| Crystal | Symmetry | Theory | Nearest neighbours (La–Au) [Å] | Nearest neighbours (Ca–Au) [Å] |
|---|---|---|---|---|
| CaLa3Au2 | Pmc21 | r²SCAN | 3.04 | 3.08 |